DFT results

Calculations on ordered Ta3.5Nb0.5S (P4/nmm) with r2SCAN+rVV10 yield a crystal density of 13.61 g/cm3, an E_compound − E_competing phases of 18 meV per atom, a cohesive energy (E_coh) of 7.58 eV/atom and a density of states at the Fermi level of 0.63 per eV per atom.
Calculations on SrGa2Se4 (Ama2) with r2SCAN+D3 yield a crystal density of 4.83 g/cm3 and an E_compound − E_competing phases of -47 meV per atom.
With r2SCAN+U, we obtain for ULuBa2O6 (Fm-3m) a crystal density of 7.98 g/cm3.
With r2SCAN+rVV10, we obtain for ZrCl3 (P6_3/mcm) a crystal density of 3.13 g/cm3, an E_compound − E_competing phases of 9 meV per atom and a cohesive energy (E_coh) of 4.59 eV/atom. As measured, ZrCl3 (phase not stated) has a density of 3.05 g/cm³.
With r2SCAN, we obtain for TlAg2Sb (P-6m2) a crystal density of 9.30 g/cm3, an E_compound − E_competing phases of 105 meV per atom, a cohesive energy (E_coh) of 2.50 eV/atom and a density of states at the Fermi level of 0.40 per eV per atom.
With r2SCAN, we obtain for Li3AgAl4Te8 (P-4) a crystal density of 4.31 g/cm3, an E_compound − E_competing phases of -1 meV per atom and a cohesive energy (E_coh) of 3.26 eV/atom.
Calculations on GeSb3AsTe4 (P3m1) with r2SCAN+rVV10 yield a crystal density of 6.44 g/cm3, an E_compound − E_competing phases of 49 meV per atom, a cohesive energy (E_coh) of 2.90 eV/atom and a density of states at the Fermi level of 0.01 per eV per atom.
With r2SCAN, we obtain for Au3IrLu2La2 (Pmm2) (nonmagnetic calculation) a crystal density of 12.08 g/cm3, a cohesive energy (E_coh) of 5.14 eV/atom and a density of states at the Fermi level of 0.632 per eV per atom.
Calculations on ordered SnTe0.25Se1.75 (P3m1) with r2SCAN+rVV10 yield a crystal density of 5.88 g/cm3 and a cohesive energy (E_coh) of 3.34 eV/atom.
With r2SCAN, we obtain for Sn3TlBa4 (Pmm2) a crystal density of 5.68 g/cm3, an E_compound − E_competing phases of 4 meV per atom, a cohesive energy (E_coh) of 3.27 eV/atom and a density of states at the Fermi level of 0.44 per eV per atom.
With r2SCAN, we obtain for Sc2NiPt (Fm-3m) a crystal density of 8.53 g/cm3, an E_compound − E_competing phases of 0 meV per atom, a cohesive energy (E_coh) of 5.50 eV/atom and a density of states at the Fermi level of 0.61 per eV per atom.
Calculations on Sn2Cu2MnTi (P3m1) with r2SCAN yield a crystal density of 7.48 g/cm3, an E_compound − E_competing phases of 36 meV per atom, a cohesive energy (E_coh) of 3.83 eV/atom and a density of states at the Fermi level of 0.30 per eV per atom.
With r2SCAN+U, we obtain for V2O3F4 (Cc) a crystal density of 2.76 g/cm3 and an E_compound − E_competing phases of 41 meV per atom.
With r2SCAN, we obtain for AcTeS (I4/mmm) a crystal density of 7.23 g/cm3, an E_compound − E_competing phases of 82 meV per atom, a cohesive energy (E_coh) of 4.83 eV/atom and a density of states at the Fermi level of 0.18 per eV per atom.
With PBE, we obtain for FeKOF2 (P4/mmm) a crystal density of 3.68 g/cm3, an E_compound − E_competing phases of 94 meV per atom and a cohesive energy (E_coh) of 4.32 eV/atom.
With r2SCAN+U+rVV10, we obtain for Fe2OBr4 (C2/m) a crystal density of 3.51 g/cm3 and an E_compound − E_competing phases of 133 meV per atom.
With r2SCAN, we obtain for Nb2N (I4_1/amd) a crystal density of 8.31 g/cm3, an E_compound − E_competing phases of 98 meV per atom, a cohesive energy (E_coh) of 6.84 eV/atom and a density of states at the Fermi level of 0.44 per eV per atom. In the lab, Nb2N (phase not stated) shows a density of 8.08 g/cm³.
Calculations on Fe2Na2Cl9 (P-1) with r2SCAN+rVV10 yield a crystal density of 2.29 g/cm3, an E_compound − E_competing phases of 106 meV per atom and a cohesive energy (E_coh) of 3.13 eV/atom.
Calculations on VLiF3 (R-3) with r2SCAN+rVV10 yield a crystal density of 3.65 g/cm3 and a cohesive energy (E_coh) of 4.93 eV/atom.
Calculations on Sn4RuBa (I4/mcm) with r2SCAN yield a crystal density of 6.89 g/cm3, an E_compound − E_competing phases of 101 meV per atom, a cohesive energy (E_coh) of 3.89 eV/atom and a density of states at the Fermi level of 0.23 per eV per atom.
Calculations on Mn2CoAs2 (P21/m) with r2SCAN yield a crystal density of 6.81 g/cm3, an E_compound − E_competing phases of 84 meV per atom, a cohesive energy (E_coh) of 3.68 eV/atom and a density of states at the Fermi level of 0.46 per eV per atom.
Calculations on Eu2O6S (C2/c) with PBE yield a crystal density of 6.20 g/cm3, an E_compound − E_competing phases of -40 meV per atom, a cohesive energy (E_coh) of 5.18 eV/atom and a density of states at the Fermi level of 1.03 per eV per atom.
With PBE, we obtain for PdScY (P-62m) a crystal density of 5.73 g/cm3, an E_compound − E_competing phases of 6 meV per atom, a cohesive energy (E_coh) of 4.64 eV/atom and a density of states at the Fermi level of 1.26 per eV per atom.
With r2SCAN, we obtain for CrSmC2 (Amm2) a crystal density of 6.94 g/cm3 and a density of states at the Fermi level of 0.477 per eV per atom.
Calculations on Cu2CdO2 (P41212) with r2SCAN yield a crystal density of 6.74 g/cm3, an E_compound − E_competing phases of 50 meV per atom and a cohesive energy (E_coh) of 3.66 eV/atom.
With PBE+U, we obtain for MnHPO3 (R-3) a crystal density of 2.80 g/cm3.
With PBE, we obtain for ordered Ba0.5Sr0.5O (P6_3/mmc) a crystal density of 5.47 g/cm3 and a cohesive energy (E_coh) of 4.97 eV/atom.
Calculations on Mn4OS3 (R3m) with PBE yield a crystal density of 3.47 g/cm3 and a cohesive energy (E_coh) of 4.27 eV/atom.
With r2SCAN, we obtain for Os2ZrLu (Fm-3m) a crystal density of 15.07 g/cm3, a cohesive energy (E_coh) of 7.01 eV/atom and a density of states at the Fermi level of 0.476 per eV per atom.
With r2SCAN+rVV10, we obtain for Sn2ZnCuEu2 (P3m1) a crystal density of 7.67 g/cm3, an E_compound − E_competing phases of 18 meV per atom, a cohesive energy (E_coh) of 3.51 eV/atom and a density of states at the Fermi level of 0.90 per eV per atom.
With r2SCAN+rVV10, we obtain for Zn2CsSb2 (I4/mmm) a crystal density of 5.68 g/cm3, an E_compound − E_competing phases of -16 meV per atom, a cohesive energy (E_coh) of 2.30 eV/atom and a density of states at the Fermi level of 0.21 per eV per atom.
With r2SCAN, we obtain for Zr6Li3Cl11 (P-3m1) a crystal density of 3.79 g/cm3, an E_compound − E_competing phases of 144 meV per atom and a cohesive energy (E_coh) of 4.34 eV/atom.